Calculated properties

Compound	Space group	Method	Result
Mg3Hg2STe4	Cm	DFT-HSE06	unit cell volume (20 atoms) 645.2 Å³; volume per atom 32.26 Å³
Al4BiAs2Sb	R3m	DFT-PBE	volume of the unit cell (hexagonal axes) 658.1 Å³; number of formula units Z 3
intermetallic NiIn2	Fm-3m	PET-OMat-S (machine-learned potential)	volume of the unit cell (Z = 4) 242.1 Å³
titanium niobium nitride TiNb5N6	P-62m	DFT-PBEsol	conventional cell volume 123.0 Å³; number of formula units Z 1
Rb2InGe4As7	Cm	r2SCAN+rVV10	cell volume 772.2 Å³; number of atoms in the cell 28; volume per atom 27.58 Å³
lead oxide Pb3O4	P42/mbc	DFT-PBEsol	unit cell volume (28 atoms) 516.5 Å³
Ti3Ni8Zn5	Pm-3m	DFT-PBEsol	unit cell volume 191.7 Å³; number of formula units Z 1; volume per atom 11.98 Å³
Pb6S2TeSe3	Cm	MACE-MPA-0 (machine-learned potential)	cell volume V (Z = 2) 722.3 Å³
TaNb5B8	C2	DFT-r2SCAN	cell volume 292.1 Å³; number of formula units Z 2
yttrium indium nitride Y2InN3	Immm	PET-OMAD-S (machine-learned potential)	unit cell volume 165.0 Å³; number of formula units Z 2; volume per atom 13.75 Å³
intermetallic Fe2Ni	Cmcm	SevenNet-l3i5 (machine-learned potential)	cell volume 139.0 Å³; number of formula units Z 4
AlSBr	I212121	r2SCAN+rVV10	unit-cell volume 312.5 Å³; number of atoms in the cell 12